C36 NbZn2 [P63/mmc] was studied in r²SCAN, where its plasma energy ħω_p equals 2.5 eV, its rms Fermi velocity equals 0.36 ×10⁶ m/s, its electron–phonon coupling-weighted log-average phonon energy ħω_log equals 20 meV, its Allen–Dynes root-mean-square phonon frequency ω_2 equals 21 meV, its EPC constant λ × second moment of the phonon energy ⟨ω²⟩ equals 89 meV² and its phonon energy at 50% of the integrated e-ph coupling strength λ equals 21 meV. AuPtSc2Ge2 [#156] was studied in r²SCAN, where its ħω_p,a equals 4.0 eV and its plasma frequency ω_p along c equals 3.4 eV. Within r²SCAN, V2P [#62] is found to have a plasma energy ħω_p of 3.7 eV, an rms Fermi velocity of 0.32 ×10⁶ m/s, an electron–phonon coupling-weighted log-average phonon energy ħω_log of 25 meV, an Allen–Dynes root-mean-square phonon frequency ω_2 of 28 meV, an EPC constant λ × second moment of the phonon energy ⟨ω²⟩ of 450 meV² and a phonon energy at 50% of the integrated e-ph coupling strength λ of 24 meV. Within r²SCAN, Zn3PdRh2Zr3 [#189] is found to have a ħω_p,a of 2.9 eV and a plasma frequency ω_p along c of 4.3 eV. CrB-type RhTh was studied in PBEsol with spin–orbit coupling, where its plasma energy ħω_p equals 5.0 eV, its rms Fermi velocity equals 0.59 ×10⁶ m/s, its electron–phonon coupling-weighted log-average phonon energy ħω_log equals 8.9 meV, its Allen–Dynes root-mean-square phonon frequency ω_2 equals 11 meV, its EPC constant λ × second moment of the phonon energy ⟨ω²⟩ equals 42 meV² and its phonon energy at 50% of the integrated e-ph coupling strength λ equals 9.5 meV. Ni4B3 [#15] was studied in GGA-PBEsol, where its plasma energy ħω_p equals 2.9 eV, its rms Fermi velocity equals 0.25 ×10⁶ m/s, its density of states at the Fermi level for both spins equals 0.44 per eV per atom, its electron–phonon mass-enhancement parameter λ equals 0.31, its electron-phonon coupling parameter for transport equals 0.30 and its λ_tr-weighted median phonon energy equals 25 meV. hexagonal WC [P-6m2] was studied in PBEsol with spin–orbit coupling, where its plasma energy ħω_p equals 3.0 eV, its rms Fermi velocity equals 0.49 ×10⁶ m/s, its density of states at the Fermi level for both spins equals 0.15 per eV per atom, its electron–phonon mass-enhancement parameter λ equals 0.15, its electron-phonon coupling parameter for transport equals 0.16 and its λ_tr-weighted median phonon energy equals 67 meV. In2AuMg4 [#139] was studied in PBEsol with spin–orbit coupling, where its plasma energy ħω_p equals 6.6 eV, its rms Fermi velocity equals 1.06 ×10⁶ m/s, its density of states at the Fermi level for both spins equals 0.33 per eV per atom, its electron–phonon mass-enhancement parameter λ equals 0.35, its electron-phonon coupling parameter for transport equals 0.33 and its λ_tr-weighted median phonon energy equals 10 meV. MgCu2-type Mo2Hf was studied in PBEsol with spin–orbit coupling, where its plasma energy ħω_p equals 5.1 eV, its rms Fermi velocity equals 0.59 ×10⁶ m/s, its electron–phonon coupling-weighted log-average phonon energy ħω_log equals 18 meV, its Allen–Dynes root-mean-square phonon frequency ω_2 equals 21 meV, its EPC constant λ × second moment of the phonon energy ⟨ω²⟩ equals 120 meV² and its phonon energy at 50% of the integrated e-ph coupling strength λ equals 22 meV. In3AuIr2Y3 [#189] was studied in PBEsol with spin–orbit coupling, where its plasma energy ħω_p equals 3.4 eV, its rms Fermi velocity equals 0.35 ×10⁶ m/s, its electron–phonon coupling-weighted log-average phonon energy ħω_log equals 11 meV, its Allen–Dynes root-mean-square phonon frequency ω_2 equals 13 meV, its EPC constant λ × second moment of the phonon energy ⟨ω²⟩ equals 92 meV² and its phonon energy at 50% of the integrated e-ph coupling strength λ equals 12 meV. Within r²SCAN, MoP2 [#36] is found to have a plasma energy ħω_p of 2.1 eV, an rms Fermi velocity of 0.38 ×10⁶ m/s, an electron–phonon coupling-weighted log-average phonon energy ħω_log of 30 meV, an Allen–Dynes root-mean-square phonon frequency ω_2 of 35 meV, an EPC constant λ × second moment of the phonon energy ⟨ω²⟩ of 220 meV² and a phonon energy at 50% of the integrated e-ph coupling strength λ of 29 meV. Within r²SCAN, Zn6MgSc5 [#71] is found to have a ħω_p,a of 3.7 eV, a plasma frequency along the b axis of 2.8 eV and a plasma frequency ω_p along c of 3.8 eV. PdHf2 [#139] was studied in r²SCAN, where its ħω_p,a equals 4.8 eV and its plasma frequency ω_p along c equals 4.6 eV. RhPdSe4 [#10] was studied in r²SCAN, where its plasma energy ħω_p equals 3.7 eV, its rms Fermi velocity equals 0.65 ×10⁶ m/s, its density of states at the Fermi level for both spins equals 0.25 per eV per atom, its electron–phonon mass-enhancement parameter λ equals 0.27, its electron-phonon coupling parameter for transport equals 0.29 and its λ_tr-weighted median phonon energy equals 14 meV. Within r²SCAN, LaMgSi2 [I41/amd] is found to have a ħω_p,a of 3.5 eV and a plasma frequency ω_p along c of 2.1 eV. In3IrRhZr3 [#174] was studied in r²SCAN, where its ħω_p,a equals 2.4 eV and its plasma frequency ω_p along c equals 4.9 eV. AlNi2Si [#194] was studied in r²SCAN, where its ħω_p,a equals 6.4 eV and its plasma frequency ω_p along c equals 4.7 eV. Within r²SCAN, BaSi6 [#63] is found to have a ħω_p,a of 6.7 eV, a plasma frequency along the b axis of 2.6 eV and a plasma frequency ω_p along c of 2.3 eV. Within r²SCAN, ZrHfC2 [#123] is found to have a plasma energy ħω_p of 3.3 eV, an rms Fermi velocity of 0.67 ×10⁶ m/s, an electron–phonon coupling-weighted log-average phonon energy ħω_log of 40 meV, an Allen–Dynes root-mean-square phonon frequency ω_2 of 51 meV, an EPC constant λ × second moment of the phonon energy ⟨ω²⟩ of 490 meV² and a phonon energy at 50% of the integrated e-ph coupling strength λ of 56 meV. Within r²SCAN, Ga8Rh3Y3 [#71] is found to have a plasma energy ħω_p of 3.1 eV, an rms Fermi velocity of 0.35 ×10⁶ m/s, a density of states at the Fermi level for both spins of 0.54 per eV per atom, an electron–phonon mass-enhancement parameter λ of 0.56, an electron-phonon coupling parameter for transport of 0.54 and a λ_tr-weighted median phonon energy of 14 meV. Within r²SCAN, fluorite-type CoSi2 [#225] is found to have a plasma energy ħω_p of 6.6 eV, an rms Fermi velocity of 0.80 ×10⁶ m/s, a density of states at the Fermi level for both spins of 0.32 per eV per atom, an electron–phonon mass-enhancement parameter λ of 0.39, an electron-phonon coupling parameter for transport of 0.38 and a λ_tr-weighted median phonon energy of 33 meV. In experiments on it, the plasma energy is 5.8 eV (optical). Within r²SCAN, Ga2Ru3La5 [#199] is found to have a plasma energy ħω_p of 2.1 eV, an rms Fermi velocity of 0.24 ×10⁶ m/s, an electron–phonon coupling-weighted log-average phonon energy ħω_log of 9.4 meV, an Allen–Dynes root-mean-square phonon frequency ω_2 of 11 meV, an EPC constant λ × second moment of the phonon energy ⟨ω²⟩ of 92 meV² and a phonon energy at 50% of the integrated e-ph coupling strength λ of 9.4 meV. Within PBEsol with spin–orbit coupling, Y3Rh2PdSn3 [P-62m] is found to have a plasma energy ħω_p of 3.4 eV, an rms Fermi velocity of 0.47 ×10⁶ m/s, a density of states at the Fermi level for both spins of 0.42 per eV per atom, an electron–phonon mass-enhancement parameter λ of 0.30, an electron-phonon coupling parameter for transport of 0.35 and a λ_tr-weighted median phonon energy of 13 meV. SnTi3C2 MAX phase was studied in PBEsol with spin–orbit coupling, where its ħω_p,a equals 4.1 eV and its plasma frequency ω_p along c equals 3.5 eV. Within r²SCAN, half-Heusler PtMgSb [#216] is found to have a plasma energy ħω_p of 6.3 eV, an rms Fermi velocity of 0.88 ×10⁶ m/s, a density of states at the Fermi level for both spins of 0.40 per eV per atom, an electron–phonon mass-enhancement parameter λ of 0.40, an electron-phonon coupling parameter for transport of 0.39 and a λ_tr-weighted median phonon energy of 12 meV. TlPd5As [#123] was studied in r²SCAN, where its ħω_p,a equals 3.0 eV and its plasma frequency ω_p along c equals 3.5 eV. Ni2LuB2C [#139] was studied in r²SCAN, where its plasma energy ħω_p equals 4.8 eV, its rms Fermi velocity equals 0.40 ×10⁶ m/s, its electron–phonon coupling-weighted log-average phonon energy ħω_log equals 23 meV, its Allen–Dynes root-mean-square phonon frequency ω_2 equals 38 meV, its EPC constant λ × second moment of the phonon energy ⟨ω²⟩ equals 1600 meV² and its phonon energy at 50% of the integrated e-ph coupling strength λ equals 19 meV. As measured, Ni2LuB2C (I4/mmm) has a plasma energy of 4 eV (single crystal). Within GGA-PBEsol, monoclinic Cr3Te4 is found to have a majority-spin plasma energy of 2.1 eV, a Fermi-level DOS of majority-spin electrons of 0.27 per eV per atom, a λ_ep for majority-spin carriers of 0.32, a spin-resolved λ_tr for the majority channel of 0.37, a minority-spin plasma energy of 1.4 eV and a density of states at the Fermi energy in the minority spin channel of 0.15 per eV per atom. Zr2Ag [I4/mmm] was studied in r²SCAN, where its ħω_p,a equals 3.7 eV and its plasma frequency ω_p along c equals 4.1 eV. Within PBEsol with spin–orbit coupling, HfScB4 [#191] is found to have a ħω_p,a of 5.5 eV and a plasma frequency ω_p along c of 5.3 eV. PtMg2 [#140] was studied in r²SCAN, where its plasma energy ħω_p equals 4.4 eV, its rms Fermi velocity equals 0.73 ×10⁶ m/s, its electron–phonon coupling-weighted log-average phonon energy ħω_log equals 16 meV, its Allen–Dynes root-mean-square phonon frequency ω_2 equals 22 meV, its EPC constant λ × second moment of the phonon energy ⟨ω²⟩ equals 93 meV² and its phonon energy at 50% of the integrated e-ph coupling strength λ equals 20 meV. B2 MnNi [Pm-3m] was studied in GGA-PBEsol, where its majority-spin plasma energy equals 4.1 eV, its Fermi-level DOS of majority-spin electrons equals 0.12 per eV per atom, its λ_ep for majority-spin carriers equals 0.067, its spin-resolved λ_tr for the majority channel equals 0.056, its minority-spin plasma energy equals 3.7 eV and its density of states at the Fermi energy in the minority spin channel equals 0.70 per eV per atom.